At the r2SCAN with HSE06 band edges level, a substitutional Sn impurity at the Sb site in trigonal Li3SmSb2 (No. 164) (under the most favorable growth conditions for the defect) (remark: further charges may be stable) shows a formation energy with Fermi level at valence band top (charge -1) of 0.20 eV.
At the DFT (r2SCAN) level, orthorhombic Ta4B3 (No. 63) shows a volume of 12 Å³ per atom.
According to DFT (r2SCAN), GdBO3 (C2/c) (at 600 K) has a median free path (heat carriers) of 41 nm, a median speed (heat carriers) of 3.5 km/s and a median lifetime (heat carriers) of 9.7 ps.
According to r2SCAN+rVV10, monoclinic C12H10CoN6O6 (No. 14) has an other spins edge below the valence band top of 0.40 eV and an other spins edge above the conduction band bottom of 0.40 eV.
According to r2SCAN+U, MgMnO(PO4) (Cc) (at 600 K) has a lattice thermal conductivity (a) of 2.3 W/(m K), a lattice thermal conductivity (b) of 2.5 W/(m K) and a lattice thermal conductivity (c) of 2.6 W/(m K).
According to r2SCAN+rVV10, monoclinic C12H10HgSe2 (No. 14) has a nearest neighbours (C–H) of 1.08 Å, a nearest neighbours (C–C) of 1.39 Å, a nearest neighbours (C–Se) of 1.92 Å and a nearest neighbours (Hg–Se) of 2.52 Å.
At the hybrid DFT (HSE06) level, a substitutional Al impurity at the Mg site in orthorhombic Ca3MgO4 (No. 65) (remark: further charges may be stable) shows a transition level above valence band (+1/-1) of 5.23 eV and a transition level below conduction band (+1/-1) of 0.38 eV.
According to DFT (r2SCAN), tetragonal Y2Pd2Pt4Si (No. 139) has a resistivity times mean free path along worst axis of 19.9 ×10⁻¹⁶ Ω m².
At the r2SCAN+U+rVV10 level, hexagonal RbVCl3 (No. 194) (remark: without LO-TO splitting) shows a highest zone-center phonon of 321 cm⁻¹.
At the r2SCAN+rVV10 level, monoclinic CoSc6Te5 (No. 12) shows a largest spin moment within a sphere of 0.35 μB.
According to r2SCAN+rVV10, Hg2PaBr5 (I4/mmm) has a mean Bader charge (Hg) of 0.21 e, a mean Bader charge (Pa) of 2.36 e and a mean Bader charge (Br) of -0.56 e.
According to PBEsol+DMFT, the (100) face of tetragonal RhCo2Pt (No. 119) (5.5 Å thick) has a largest lasting moment of a d shell in the paramagnet of 1.749 μB and a largest instantaneous moment of a d shell of 1.955 μB.
At the DFT (r2SCAN) level, MoFe2B (Cmcm) shows a states at the Fermi level per eV per atom of its element (Mo 4d) of 0.63, a states at the Fermi level per eV per atom of its element (Fe 3d) of 0.56 and a states at the Fermi level per eV per atom of its element (B 2p) of 0.14.
At the HSE06 + spin-orbit coupling level, Cd3ZnO4 (P-43m) shows a undoped Seebeck coefficient with scattering by density of states (900 K) of -625 μV/K.
At the DFT (r2SCAN) level, monoclinic Zr2Pd4Zn3 (No. 12) shows a resistivity times mean free path along worst axis of 41.9 ×10⁻¹⁶ Ω m².
According to PET-MAD-S 1.6 (machine-learned potential), Mg3CuTi4N8 (P1) (remark: without LO-TO splitting) has a highest zone-center phonon of 729 cm⁻¹.
At the DFT (r2SCAN) level, Zr8C5N3 (R-3m) shows a rms displacement along one axis at 298 K (Zr) of 0.052 Å, a rms displacement along one axis at 298 K (C) of 0.060 Å and a rms displacement along one axis at 298 K (N) of 0.063 Å.
According to DFT (r2SCAN), Zn2PI (Pna21) has a formation energy of -0.5 eV per atom.
According to SevenNet-0 (machine-learned potential), rhombohedral In5AlN6 (No. 146) (remark: without LO-TO splitting) has a highest zone-center phonon of 585 cm⁻¹.
At the DFT (r2SCAN) level, SmBS3 (Pna21) shows an isochoric specific heat at 298 K of 0.396 J/(g K).
According to DFT (r2SCAN), Ta4Pd2N (Fd-3m) has an interband ε2 (3 eV) of 15 and an interband ε2 (5 eV) of 11.
At the DFT (r2SCAN) level, hexagonal scandium tellurite (No. 176) shows a computed band gap of 4.3 eV.
At the DFT (r2SCAN) level, cubic PdGa (No. 198) shows a shear modulus of 57 GPa and a Young's modulus of 150 GPa.
According to HSE06 + spin-orbit coupling, electrons in the conduction band of CuAu-ordered copper aluminum diselenide has a highest power factor over relaxation time (with a coefficient of at least 100 microvolt per K, 300 K) of 1.9 ×10¹⁰ W/(m K² s) and a highest power factor over relaxation time (with a coefficient of at least 100 microvolt per K, 600 K) of 5.3 ×10¹⁰ W/(m K² s).